Within r2SCAN+U, monoclinic NaMoO₅P (C2/c) is found to have a separation of the two highest valence bands in the VBM spin channel of 0.00 eV. Within r2SCAN+U, TiTaV2O6 (P1) is found to have a formation energy from the elements of -2.79 eV atom⁻¹. Tl2BaP4O12 (I-4) was studied in r²SCAN, where its shear modulus equals 11.7 GPa, its E equals 30.5 GPa, its Poisson's ratio σ equals 0.31, its calculated density equals 4.57 g/cc, its K equals 25.9 GPa and its universal anisotropy equals 1.0. tetragonal Al₂AgLiTe₄ (I4̄) was studied in r2SCAN+rVV10, where its electron band mass equals 0.30 mₑ. The Si 2p core level of keatite (SiO2) (P43212) (reference: silicon, in space group 227) was studied in r²SCAN, where its core-level-to-VBM binding energy difference equals 100.05 eV, its BE shift equals 1.26 eV, its initial-state term of the binding energy shift ΔEB equals -1.56 eV and its final-state relaxation component of ΔBE equals 2.82 eV. Within r2SCAN+rVV10, monoclinic SnTi₂SeS₄ (P2₁/c) is found to have a volume per atom of 21.6 A^3/atom. hexagonal InAuPd₆ (P6̄m2) was studied in r²SCAN, where its plasma frequency equals 4.46 eV, its √⟨v_F²⟩ equals 3.22 ×10⁵ m/s, its resistivity–mean free path product (ρλ) equals 9.95 ×10⁻¹⁶ Ω m², its smallest intraband plasma frequency equals 3.78 eV, its ωp,max equals 4.76 eV and its ρλ product along the best axis equals 9.44 ×10⁻¹⁶ Ω m². tetragonal GaTi₂Si (P4/mbm) (treated as non-magnetic) was studied in r²SCAN, where its formation energy from the elements equals -0.48 eV atom⁻¹. Within r²SCAN, tetragonal TiCu₄Te₄ (I4̄2m) (remark: without LO-TO splitting) is found to have a maximum zone-center phonon frequency (no LO-TO splitting) of 281 cm⁻¹. Within PBEsol+SOC, monoclinic Al₄CoTa₂ (Cm) is found to have a magnetic moment per atom of 0.07 μB/atom. Within r2SCAN with HSE06 band edges, Y on Mg's site in YAgMgF6 (P42nm) (in the growth that favours it most) is found to have a defect formation energy E^f for a mid-gap Fermi level of 2.19 eV. Within r²SCAN, Ti3NbGa2N2 (P3m1) is found to have an ε′(633 nm) of 6.8 and an imaginary part of the relative permittivity at 633 nm of 22. Within r2SCAN+U+rVV10, rhombohedral cesium manganese chloride (CsMnCl₃) (R3̄m) is found to have a magnetic moment per atom of 0.00 μB/atom. Within LDA, trigonal V₂TiS₃Se₃ (P3m1) is found to have a D(E) averaged from about 0.2 eV below to about 0.2 eV above EF of 0.582 states/eV per atom, a spin polarisation near the Fermi level of 5.12 % and a largest local magnetic moment (spin contribution) of 0.577 Bohr magnetons. amorphous (Ta₂O₅)₀.₄₀₆(ZrO₂)₀.₄₉₆(Bi₂O₃)₀.₀₉₈ was studied in r2SCAN with HSE06's shift (remark: a learned potential made the glass), where its computed Tauc gap equals 4.605 eV and its n at 633 nm equals 2.170. cubic CuPtLaCa (F4̄3m) was studied in r²SCAN, where its unscreened free-carrier plasma energy ħω_p equals 4.69 eV, its lowest volume plasmon energy Ep equals 10.34 eV, its αs (opaque sample) equals 44 %, its T_lum (film thickness 10 nm) equals 28 % and its mean interband ε″ (800–2500 nm) equals 24.